amorphous Ta<sub>20.2</sub>Pb<sub>14.6</sub>O<sub>65.2</sub> was studied in r2SCAN+rVV10 (remark: a learned potential made the glass), where its average BEC of O equals -2.53 e, its average BEC of Pb equals 3.23 e and its average BEC of Ta equals 5.79 e. cubic BiCu<sub>3</sub>Ni<sub>4</sub>O<sub>12</sub> (space group Im-3) was studied in r2SCAN+U, where its net magnetic moment μ equals 0.2 μB per atom.